First-principles data

| formula | space group | method | result |
|---|---|---|---|
| film of cubic cesium(100) on cubic tantalum nitride (100) | - | r²SCAN+rVV10 | ideal work of separation (W_sep) 0.594 J/m2; shortest interatomic distance across the interface 3.03 angstrom; work function of Cs minus that of TaN -0.997 eV |
| CrPd₆Te₂ | I4mm | r2SCAN | main component Vzz of the EFG tensor at Cr 0.41 ×10²¹ V/m²; (Vxx − Vyy)/Vzz at the Cr site 0.11; modulus of the chromium nuclear quadrupole coupling e²Qq/h 1.48 MHz; position of the highest-frequency peak in the chromium NQR spectrum 0.741 MHz |